Simulation summary

Al₃GaP₂Sb₂ (space group Pm, #6) by r2SCAN -> cell volume per atom 24.5 Å³ per atom
Mn2VS4 (space group C2/m) by PBEsol+DMFT -> maximum PM-phase persistent d-shell moment 2.413 μ_B, max. d-shell μ_inst 2.890 μ_B
Th₃ZrC₄ (space group R3̄m, #166) by HSE06 -> cell volume per atom 17.6 Å³ per atom
Sr7Ni2Pd15 (space group P-3m1) by r2SCAN (remark: the magnetic order is undecided) -> largest site-resolved magnetic moment 0.81 μ_B, saturation magnetic polarisation Js 0.00 T, absolute value of the spin polarization at EF 0.00 %, ferromagnetic stabilization energy relative to the lowest competing magnetic order -3 meV per magnetic atom